Computed values

Crystal	Symmetry	Functional	Electron-phonon coupling strength calculated with r2SCAN at a hole concentration of 0.1 per atom	Logarithmic average phonon frequency ω_log at 0.1 holes per atom in r2SCAN [meV]	T_c (anisotropic, r2SCAN, 0.1 holes/atom) [K]	Superconducting critical temperature T_c at a hole concentration of 0.1 per atom in r2SCAN [K]
BeAl₂Te₄	I4̄	DFT-r2SCAN	0.45	10.1	0.7	0.6
Cu2MgSiSe4	Pmn21	DFT-r2SCAN	0.35	9.7	0.2	0.2
3R beta-CuSCN	-	DFT-r2SCAN	0.18	13.9	0.0	0.0